compound, symmetry, system, functional, remark, result
LaY2Co2, C2/c, -, r2SCAN, -, bulk modulus 41 GPa
CaGaSb, Pnma, -, r2SCAN+rVV10, -, energy above hull 124 meV/atom; cohesive energy 3.35 eV/atom; density 4.63 g/cm³; formation energy with spin-orbit coupling -0.666 eV/atom
Ca2Au4Ga3Sn, P-4m2, -, r2SCAN, -, field gradient Vzz (Ca) 0.80 ×10²¹ V/m²; field gradient's asymmetry (Ca) 0.27; quadrupole coupling size (Ca) 0.789 MHz; highest NQR line (Ca) 0.168 MHz; field gradient Vzz (Sn) -9.65 ×10²¹ V/m²; field gradient's asymmetry (Sn) 0.00
Hf2RhZn, Fm-3m, -, optPBE-vdW, -, lowest optical phonon at the zone centre (negative if imaginary) 76.26 cm⁻¹
Ca3N, P-3m1, -, PBEsol, -, volume 26.9 Å³/atom
Ag12Au3In, P4/mmm, -, r2SCAN, -, absorption of a small sphere in water (400 to 700 nm) 39 μm²/μm³; absorption of a small sphere in water (700 to 1350 nm) 0.98 μm²/μm³
FePSe, P21/c, -1.5% uniaxial strain along [001], PBEsol+DMFT, -, computed band gap 0.26 eV
BaCaMgAsP, Cmc2_1, -, HSE06 + spin-orbit coupling, -, "undoped conductivity over relaxation time (a, 600 K) 2.1e-05 ×10¹⁸ per Ω m s; undoped conductivity over relaxation time (a, 900 K) 0.0027 ×10¹⁸ per Ω m s; undoped conductivity over relaxation time (b, 600 K) 4.8e-06 ×10¹⁸ per Ω m s; undoped conductivity over relaxation time (b, 900 K) 0.00053 ×10¹⁸ per Ω m s; undoped conductivity over relaxation time (c, 600 K) 1.6e-05 ×10¹⁸ per Ω m s; undoped conductivity over relaxation time (c, 900 K) 0.0020 ×10¹⁸ per Ω m s"
C9H8BrNTe, P-1, -, HSE06+D3(BJ), -, computed band gap 1.62 eV
Sr2RuBO6, Fm-3m, -, SCAN+rVV10, not the ground state, magnetic moment 0.30 μB/atom
MgMnMo2N4, P2/c, -, HSE06, -, computed least direct gap 1.89 eV
"zinc-blende AlSb(110)/tetragonal CuGaTe2(110) interface, coincidence cell 3", -, -, r2SCAN+rVV10 with HSE06 band edges, this method missed its lab check, valence offset (film less substrate) 0.05 eV; conduction offset (film less substrate) 0.40 eV